{"formula": "SmRb3Sb2", "sg": "Ibam", "case": "nonmagnetic calculation", "xc": "r2SCAN+rVV10", "crystallographic density D_x [g cm⁻³]": 3.91}
{"formula": "Na2Al4O7", "sg": "P-1", "xc": "r2SCAN", "crystallographic density D_x [g cm⁻³]": 3.32, "cohesion energy [eV atom⁻¹]": 5.76}
{"formula": "InMg3NaTe5", "sg": "P2_13", "xc": "PBEsol", "crystallographic density D_x [g cm⁻³]": 4.32, "energy relative to competing phases [meV atom⁻¹]": 44}
{"formula": "amorphous Fe70Hf20W10", "xc": "r2SCAN", "remark": "a learned potential made the glass; some cells are partly ordered", "mass density ρ_m [g cm⁻³]": 11.0}
{"formula": "VLiO3", "sg": "Pca2_1", "xc": "r2SCAN+U", "crystallographic density D_x [g cm⁻³]": 3.00, "energy relative to competing phases [meV atom⁻¹]": -4, "measured": "VLiO3 (monoclinic, C2/c): density 3.0005 g/cm³"}
{"formula": "Cs2CO3", "sg": "P6_3/mmc", "xc": "r2SCAN", "remark": "elastically unstable", "crystallographic density D_x [g cm⁻³]": 4.19, "measured": "Cs2CO3 (P21/c): density 4.24 g/cm³"}
{"formula": "Sc3Ti2Ta2AlB8C2", "sg": "P-6m2", "xc": "r2SCAN+rVV10", "crystallographic density D_x [g cm⁻³]": 6.31, "energy relative to competing phases [meV atom⁻¹]": 46, "cohesion energy [eV atom⁻¹]": 6.95, "density of states at the Fermi energy [per eV per atom]": 0.23}
{"formula": "Li3F2", "sg": "R-3m", "xc": "r2SCAN+rVV10", "crystallographic density D_x [g cm⁻³]": 1.93, "energy relative to competing phases [meV atom⁻¹]": 78, "cohesion energy [eV atom⁻¹]": 3.81, "density of states at the Fermi energy [per eV per atom]": 0.07}
{"formula": "Ge18As28Se54 glass (at.%)", "xc": "r2SCAN+rVV10", "remark": "a learned potential made the glass", "dens. [g cm⁻³]": 4.395, "tensile modulus [GPa]": 17.161, "mean coordination number (MCN)": 2.637, "mean bond length [Å]": 2.420, "energy of formation [eV atom⁻¹]": -0.103}
{"formula": "TaFePt6", "sg": "P4/mmm", "xc": "r2SCAN", "crystallographic density D_x [g cm⁻³]": 19.27, "energy relative to competing phases [meV atom⁻¹]": -17, "cohesion energy [eV atom⁻¹]": 6.36, "density of states at the Fermi energy [per eV per atom]": 0.52}
{"formula": "ZnCo2Y2", "sg": "Immm", "xc": "PBEsol", "crystallographic density D_x [g cm⁻³]": 6.85, "energy relative to competing phases [meV atom⁻¹]": -15, "density of states at the Fermi energy [per eV per atom]": 0.61}
{"formula": "Au3NiKC6N6", "sg": "P312", "xc": "r2SCAN", "crystallographic density D_x [g cm⁻³]": 4.574, "average nearest-neighbor distance ⟨d_NN⟩ [Å]": 1.464}
{"formula": "BaAu2As2O8", "sg": "P-1", "xc": "r2SCAN", "crystallographic density D_x [g cm⁻³]": 6.41, "energy relative to competing phases [meV atom⁻¹]": 52, "cohesion energy [eV atom⁻¹]": 4.18}
{"formula": "InSb3SeSTe4", "sg": "Pm", "xc": "HSE06+D3", "crystallographic density D_x [g cm⁻³]": 6.065, "average nearest-neighbor distance ⟨d_NN⟩ [Å]": 2.817, "lattice parameter a [Å]": 7.162, "b-axis lattice constant [Å]": 4.150, "unit cell dimension c [Å]": 10.43, "lattice angle β of the conventional cell [°]": 103.3}
{"formula": "Mo", "sg": "Cccm", "xc": "r2SCAN", "crystallographic density D_x [g cm⁻³]": 9.941, "average nearest-neighbor distance ⟨d_NN⟩ [Å]": 2.671, "lattice parameter a [Å]": 2.688, "b-axis lattice constant [Å]": 5.190, "unit cell dimension c [Å]": 13.79, "Mo-site bond length averaged over the 10 nearest neighbours [Å]": 2.788, "measured": "Mo (Im-3m): density 10.3 g/cm³ (fibre)"}
{"formula": "Ca5SrGe2Se4S4", "sg": "Cm", "xc": "r2SCAN+rVV10", "crystallographic density D_x [g cm⁻³]": 3.65, "energy relative to competing phases [meV atom⁻¹]": 59, "cohesion energy [eV atom⁻¹]": 4.61}
{"formula": "AlCu2MgLa", "sg": "I-4m2", "xc": "r2SCAN", "remark": "elastically unstable", "crystallographic density D_x [g cm⁻³]": 5.33}
{"formula": "amorphous Mg53Si47 oxynitride with 5% N", "xc": "a learned potential", "dens. [g cm⁻³]": 2.702, "number density [atoms/nm³]": 81.012, "⟨CN_cation⟩": 4.436}
{"formula": "Gd4KH3Br8", "sg": "Pm", "xc": "r2SCAN", "crystallographic density D_x [g cm⁻³]": 4.76, "energy relative to competing phases [meV atom⁻¹]": 38, "cohesion energy [eV atom⁻¹]": 3.88}
{"formula": "Fe59Co23Al6B12 glass (at.%)", "xc": "r2SCAN", "remark": "a learned potential made the glass", "mass density ρ_m [g cm⁻³]": 7.41}
{"formula": "alumotantite (TaAlO4)", "xc": "r2SCAN", "crystallographic density D_x [g cm⁻³]": 7.52, "energy relative to competing phases [meV atom⁻¹]": -28, "cohesion energy [eV atom⁻¹]": 7.01, "measured": "density 7.47 g/cm³ (alumotantite)"}
{"formula": "ScCu5O4", "sg": "Pmma", "xc": "r2SCAN", "crystallographic density D_x [g cm⁻³]": 5.33, "energy relative to competing phases [meV atom⁻¹]": 76, "cohesion energy [eV atom⁻¹]": 4.76}
{"formula": "MoSe", "sg": "Pmm2", "xc": "r2SCAN+rVV10", "crystallographic density D_x [g cm⁻³]": 7.42, "energy relative to competing phases [meV atom⁻¹]": 70, "cohesion energy [eV atom⁻¹]": 4.85, "density of states at the Fermi energy [per eV per atom]": 0.18}
{"formula": "Cu3SF", "sg": "P2_13", "xc": "r2SCAN+rVV10", "crystallographic density D_x [g cm⁻³]": 5.74, "energy relative to competing phases [meV atom⁻¹]": 94, "cohesion energy [eV atom⁻¹]": 3.87}